Calculated properties

compound & space group & functional & remark & result \\
\hline
dicobalt silicide & P6₃/mmc, #194 & SevenNet-l3i5 (machine-learned potential) & - & unit cell volume (6 atoms) 64.68 Å³ \\
Y₂CuBr & R3̄m, #166 & r2SCAN & - & unit cell volume (hexagonal axes, 12 atoms) 304.0 Å³; volume per atom 25.33 Å³ \\
NbW & Cmmm, #65 & PBEsol & - & unit cell volume 65.67 Å³; number of formula units Z 2 \\
La(CN₂)Cl & P2₁/m, #11 & HSE06 & - & unit cell volume 160.4 Å³; number of atoms in the cell 10 \\
LuInOSe₂ & P4/nmm, #129 & PBEsol & - & unit cell volume 202.2 Å³; number of formula units Z 2 \\
Li₂CaTi₂N₄ & I4₁/acd, #142 & r2SCAN & - & unit cell volume 1869 Å³; number of atoms in the cell 144 \\
YSb2Te & P4/nmm & r2SCAN+rVV10 & - & unit cell volume (8 atoms) 230.2 Å³; volume per atom 28.78 Å³ \\
Gd₂Si₃N₄O₃ & P4̄2₁m, #113 & PBE+U & - & unit cell volume 295.9 Å³; number of formula units Z 2 \\
NbW₇ & P4/mmm, #123 & GFN1-xTB (tight binding) & - & unit cell volume (Z = 1) 133.8 Å³ \\
strontium zirconate & R3̄, #148 & PBEsol & - & unit cell volume (hexagonal axes) 441.1 Å³; number of formula units Z 6 \\
Mg₁₂Zn₃NbTe₁₆ & I4̄2m, #121 & r2SCAN+rVV10 & - & unit cell volume 2076 Å³; number of formula units Z 2 \\
BeB₂O₄ & R3̄, #148 & HSE06 & - & unit cell volume (hexagonal axes) 888.3 Å³; number of formula units Z 18 \\
In6AlP4As3 & R3m & r2SCAN & - & unit cell volume (hexagonal axes, Z = 3) 1096 Å³; volume per atom 26.08 Å³ \\
Ag₂ZnTiTe₄ & I4̄, #82 & LDA & - & unit cell volume (16 atoms) 466.5 Å³ \\
YSnI & R3̄m, #166 & r2SCAN+rVV10 & - & unit cell volume (hexagonal axes, 18 atoms) 587.3 Å³ \\
Ti2NbC & C2/m & r2SCAN & - & unit cell volume (Z = 2) 114.3 Å³ \\
HfAu₄ & I4/m, #87 & HSE06 & - & unit cell volume (Z = 2) 178.2 Å³ \\
ordered Hf₀.₅Zr₁.₅Al & P3̄m1, #164 & PET-OMAD-S (machine-learned potential) & - & unit cell volume (6 atoms) 118.7 Å³ \\
ilmenite cobalt titanate & - & PBE & - & unit cell volume (hexagonal axes, 30 atoms) 310.8 Å³ \\
Mg₅RhHg & C2/m, #12 & SOGGA & - & unit cell volume 278.0 Å³; number of atoms in the cell 14; volume per atom 19.86 Å³ \\
Na2MnCl4 & P42/mmc & r2SCAN+U & - & unit cell volume 672.0 Å³; number of formula units Z 4 \\
Sr2Ru4Si2AsP & Amm2 & r2SCAN & - & unit cell volume 367.7 Å³; number of formula units Z 2 \\
VW₃Se₆Te₂ & P6̄m2, #187 & rev-vdW-DF2 & - & unit cell volume (Z = 1) 259.1 Å³ \\
ordered RuGe₀.₅Si₀.₅ & P4/mmm, #123 & MACE-MPA-0 (machine-learned potential) & - & unit cell volume (4 atoms) 52.83 Å³; volume per atom 13.21 Å³ \\
TlAcS₂ & R3̄m, #166 & r2SCAN+rVV10 & - & unit cell volume (hexagonal axes, Z = 3) 370.2 Å³; volume per atom 30.85 Å³ \\
Y2O2BrI & P4mm & MACE-MPA-0+D3(BJ) (machine-learned potential) & doubtful: it relaxed to a cell whose proportions differ from the given one's by over 8% & unit cell volume 124.9 Å³; number of formula units Z 1 \\
hexagonal tantalum diboride & - & revTPSS & - & unit cell volume 27.06 Å³; number of atoms in the cell 3 \\
LuYO₂(O₂) & P3m1, #156 & HSE06 & - & unit cell volume (6 atoms) 79.38 Å³ \\
delta-titanium nitride & - & vdW-DF2 & - & unit cell volume 80.96 Å³; number of atoms in the cell 8 \\
Cu₃ZnGa₂ & P4/mmm, #123 & N12 & - & unit cell volume 79.03 Å³; number of atoms in the cell 6; volume per atom 13.17 Å³ \\
Mn₃F₈ & P1̄, #2 & r2SCAN+U & - & unit cell volume 138.4 Å³; number of formula units Z 1; volume per atom 12.58 Å³ \\
Sr₂ZrNbO₆ & P4/mmm, #123 & MACE-MPA-0 (machine-learned potential) & - & unit cell volume (10 atoms) 141.9 Å³ \\